DFT results

* MgSmBa₂N₃ (C2/m): r2SCAN meta-GGA volume of the conventional unit cell 522.8 Å³, number of formula units Z 4
* MgCu₂SiO₄ (C2/m): SevenNet-l3i5 (machine-learned potential) volume of the conventional unit cell (16 atoms) 168.4 Å³
* ZrSe (P6₃/mmc): DFT-LDA volume of the conventional unit cell 75.70 Å³, number of formula units Z 2
* SnCd₂GeO₆ (R3): DFT (PBE) volume of the conventional unit cell (hexagonal axes) 356.2 Å³, number of atoms in the cell 30, volume per atom 11.87 Å³
* ZrTiLi2 (Imma): r2SCAN meta-GGA volume of the conventional unit cell 324.5 Å³, number of formula units Z 4
* PuGd₆O₁₂ (R3̄): r2SCAN meta-GGA volume of the conventional unit cell (hexagonal axes, 57 atoms) 831.1 Å³
* CsCl-type LiCl: optB86b-vdW volume of the conventional unit cell 34.28 Å³, number of formula units Z 1
* InAl2BN4 (P-42m): PET-MAD-S 1.6 (machine-learned potential) volume of the conventional unit cell (8 atoms) 81.87 Å³
* GaNa₄ICl₄ (C2/m): DFT (PBEsol) volume of the conventional unit cell (Z = 2) 500.4 Å³
* ZnCdO₂ (P6̄m2): DFT (PBE) volume of the conventional unit cell 56.30 Å³, number of formula units Z 1
* Al₂CS (I4̄2d): MS2 volume of the conventional unit cell (Z = 4) 243.4 Å³
* C₁₀H₂₄N₂O₂ (P2₁): r2SCAN+rVV10 volume of the conventional unit cell (Z = 2) 559.4 Å³, volume per atom 7.360 Å³
* Cu₂Sb (P4/nmm): OFR2 volume of the conventional unit cell (6 atoms) 94.98 Å³, volume per atom 15.83 Å³
* Co₂CaO₄ (Cmcm): DFT (PBEsol) volume of the conventional unit cell 261.9 Å³, number of formula units Z 4
* Al₆Cu₆Mg (Immm): r2SCAN meta-GGA volume of the conventional unit cell (26 atoms) 361.1 Å³, volume per atom 13.89 Å³
* ZnS (P6₃mc): r2SCAN meta-GGA volume of the conventional unit cell (Z = 14) 548.0 Å³